crystal, symmetry, case, theory, remark, result, measured
Au2Lu, P6/mmm, "ε_[0001] = +1.2%, uniaxial", r²SCAN, -, lowest optical phonon frequency at Γ (imaginary shown as negative) 48.65 1/cm, -
Au3AsTe4, I-42m, cell parameters taken from Cu3AsTe4, GGA-PBEsol, -, lowest optical phonon frequency at Γ (imaginary shown as negative) -36.16 1/cm, -
Ni2PtPd, P4/mmm, -, GGA-PBEsol, -, lowest optical phonon frequency at Γ (imaginary shown as negative) 131.1 1/cm, -
L12 Mn3Ge, -, -, HSE, doubtful, lowest optical phonon frequency at Γ (imaginary shown as negative) 154.2 1/cm, -
BeHg4Se5, I-4, -, PET-OMat-S+D3(BJ) (machine-learned potential), -, "lowest optical phonon frequency at Γ (imaginary shown as negative) 23.66 1/cm; directionally averaged lattice thermal conductivity κL at 300 K 0.439 W m-1 K-1; κL perpendicular to c at 300 K 0.413 W m-1 K-1; κL,c(300 K) 0.492 W m-1 K-1; average κL at 300 K (isotopically pure) 0.440 W m-1 K-1", -
tungsten(VI) oxide, Pbcn, "ε_[100] = +1%, uniaxial", CHGNet 0.3.0 (machine-learned potential), -, lowest optical phonon frequency at Γ (imaginary shown as negative) 23.57 1/cm, -
Zn2CuMgO4, Pmm2, -, rVV10, -, lowest optical phonon frequency at Γ (imaginary shown as negative) 86.66 1/cm, -
InNaSTe, Cc, -, MACE-MPA-0 (machine-learned potential), -, lowest optical phonon frequency at Γ (imaginary shown as negative) 44.82 1/cm, -
TlYK2I6, R3, -, PET-OMAD-S (machine-learned potential), -, lowest optical phonon frequency at Γ (imaginary shown as negative) 26.11 1/cm, -
ZnCu2SiSeSTe2, Cm, -, r²SCAN, -, lowest optical phonon frequency at Γ (imaginary shown as negative) 59.49 1/cm, -
Mo2Ti2C3, C2/m, +0.75% isotropic strain within the (001) plane, r²SCAN, -, lowest optical phonon frequency at Γ (imaginary shown as negative) 181.8 1/cm, -
Ti4ZnInN2, P-6m2, -, HSE, -, lowest optical phonon frequency at Γ (imaginary shown as negative) 80.09 1/cm, -
LuBaO6I, P312, +3% isotropic strain within the (0001) plane, HSE, -, lowest optical phonon frequency at Γ (imaginary shown as negative) 85.04 1/cm, -
Ca3PBr3, Pm-3m, -1.5% uniaxial strain along [001], r²SCAN, -, lowest optical phonon frequency at Γ (imaginary shown as negative) 41.78 1/cm; mean high-frequency relative permittivity 4.486; static refractive index n(0) averaged over directions 2.118, -
dicobalt boride, I4/mcm, +0.8% isotropic strain within the (001) plane, HSE, -, lowest optical phonon frequency at Γ (imaginary shown as negative) -605.6 1/cm, -
tetragonal scheelite BVO, I41/a, +2% isotropic strain within the (001) plane, r²SCAN, -, lowest optical phonon frequency at Γ (imaginary shown as negative) 32.61 1/cm; mean high-frequency relative permittivity 6.455; static refractive index n(0) averaged over directions 2.541; birefringence (ne − no) -0.180, "unstrained BiVO4 (phase not stated): refractive index = 2.45 (at 670 nm, mean index)"
Ga5Sb2As3, I-4m2, -, r²SCAN, doubtful, lowest optical phonon frequency at Γ (imaginary shown as negative) 50.64 1/cm, -
MoNi4, I4/m, "+3% biaxial strain in the (001) plane, other dimensions held", SevenNet-0 (machine-learned potential), -, lowest optical phonon frequency at Γ (imaginary shown as negative) 142.0 1/cm, -
ZrIn2F6, P-3m1, -, rVV10, -, lowest optical phonon frequency at Γ (imaginary shown as negative) 26.44 1/cm, -
Ga5Zr3, Pmmm, cell parameters taken from Ti3Ga5, HSE12, -, lowest optical phonon frequency at Γ (imaginary shown as negative) 119.7 1/cm, -
K2NiF4-type barium orthostannate, -, -, HSE, -, lowest optical phonon frequency at Γ (imaginary shown as negative) 87.35 1/cm, -
PtAuMoTa, Pmmm, -, GGA-PBEsol, -, lowest optical phonon frequency at Γ (imaginary shown as negative) 83.14 1/cm, -
TaLi7O6, R3, -1.5% isotropic strain within the (11-20) plane, GGA-PBEsol, -, lowest optical phonon frequency at Γ (imaginary shown as negative) 176.6 1/cm; mean high-frequency relative permittivity 3.486; static refractive index n(0) averaged over directions 1.867, -
GaAl3As3P, R3m, -, r²SCAN, -, "lowest optical phonon frequency at Γ (imaginary shown as negative) 97.06 1/cm; directionally averaged lattice thermal conductivity κL at 300 K 42.34 W m-1 K-1; κL perpendicular to c at 300 K 40.74 W m-1 K-1; κL,c(300 K) 45.54 W m-1 K-1; average κL at 300 K (isotopically pure) 43.14 W m-1 K-1", -